First-principles data

DFT-r2SCAN gives Ti<sub>3</sub>Ni<sub>2</sub>Si (space group Fd-3m, #227) a volume of the conventional unit cell (96 atoms) of 1318 Å³.
DFT-r2SCAN predicts that Pt<sub>6</sub>CuGa (space group Fm-3m, #225) has a unit cell volume of 470.4 Å³ and a number of formula units Z of 4.
DFT-r2SCAN gives ScAlN<sub>2</sub> (space group I4<sub>1</sub>/amd, #141) a conventional cell volume of 160.0 Å³ and a number of formula units Z of 4.
r²SCAN+rVV10 gives BaAs<sub>4</sub>O<sub>6</sub>Te (space group P6/mmm, #191) a volume of the conventional unit cell (12 atoms) of 201.0 Å³.
vdW-DF3-opt2 gives monoclinic NaSbS<sub>2</sub> a volume of the unit cell of 376.2 Å³, a number of formula units Z of 4 and a volume per atom of 23.51 Å³.
DFT-r2SCAN gives Pb<sub>3</sub>SnSe<sub>4</sub> (space group Cmmm, #65) a unit cell volume (Z = 2) of 463.2 Å³.
DFT (LDA) gives LiAgO (space group F-43m, #216) a volume of the unit cell (12 atoms) of 143.3 Å³.
DFT-PBEsol predicts that ordered Sn<sub>0.2</sub>Ge<sub>0.4</sub>Si<sub>0.4</sub> (space group Cm, #8) has a conventional cell volume (20 atoms) of 474.7 Å³.
DFT-HSE06 gives V<sub>7</sub>Cr (space group I4/mmm, #139) a volume of the conventional unit cell (Z = 2) of 204.0 Å³.
r²SCANh gives Ra<sub>2</sub>AlNbO<sub>6</sub> (space group Fm-3m, #225) a unit cell volume of 526.8 Å³ and a number of formula units Z of 4.
DFT-r2SCAN gives Ca4ZnO5 (space group I4) a unit cell volume (20 atoms) of 260.4 Å³.
PET-OMAD-S (machine-learned potential) gives InGa5P6 (space group P31m) a unit cell volume (12 atoms) of 251.0 Å³ and a volume per atom of 20.92 Å³.